Calculated properties

formula  symmetry  case  functional  remark  result  measured
rutile titanium dioxide  -  -  PBE  -  mean electronic relative permittivity 7.924; long-wavelength refractive index (mean over directions) 2.815  electronic permittivity 7.3 (rutile, square of refractive index), refractive index 2.903 (rutile, at 589 nm, higher of two principal indices)
MgZn3O4  P3m1  -  PBEsol  doubtful  mean electronic relative permittivity 4.488  -
GaBP2  P3m1  -  PBEsol  doubtful  mean electronic relative permittivity 10.50; long-wavelength refractive index (mean over directions) 3.241  -
cubic strontium titanate  Pm-3m, No. 221  5 GPa  PBEsol  -  mean electronic relative permittivity 6.315; long-wavelength refractive index (mean over directions) 2.513; birefringence (extraordinary less ordinary index) 0.000  SrTiO3 (Pm-3m) at ambient pressure: electronic permittivity 6.1 (from refractive index squared), refractive index 2.409 (single crystal, at 589 nm, Verneuil boule); SrTiO3 (phase not stated) at ambient pressure: size of the birefringence 0.0024 (single crystal, fully 18O-substituted, approximate low-temperature maximum, under 1.40 kV/cm along [110], rotating analyzer)
tetragonal CaNaAs  P4/nmm, No. 129  -  PBEsol  doubtful  mean electronic relative permittivity 6.944; long-wavelength refractive index (mean over directions) 2.635  -
monoclinic Zn6SSe5  Cm, No. 8  -  PBE  doubtful  mean electronic relative permittivity 7.139; long-wavelength refractive index (mean over directions) 2.672  -
tetragonal ordered Sn0.5Si0.5O2  I4_1md, No. 109  -  PBEsol  -  mean electronic relative permittivity 4.023; long-wavelength refractive index (mean over directions) 2.006; birefringence (extraordinary less ordinary index) 0.081  -
tetragonal titanium orthosilicate (TiSiO4)  P-42_1m, No. 113  -  PBE  -  mean electronic relative permittivity 5.890; long-wavelength refractive index (mean over directions) 2.427  -
cubic Li8Se3O  Pm-3m, No. 221  -  PBE  -  mean electronic relative permittivity 4.219; long-wavelength refractive index (mean over directions) 2.054; birefringence (extraordinary less ordinary index) 0.000  -
monoclinic VTaCdO6  Cm, No. 8  -  PBEsol  -  mean electronic relative permittivity 5.423; long-wavelength refractive index (mean over directions) 2.329  -
cubic Pb3CaTe4  Pm-3m, No. 221  -  PBEsol  doubtful  mean electronic relative permittivity 22.90; long-wavelength refractive index (mean over directions) 4.785  -
trigonal HgBeS2  P3m1, No. 156  -  PBEsol  doubtful  mean electronic relative permittivity 7.728; long-wavelength refractive index (mean over directions) 2.780  -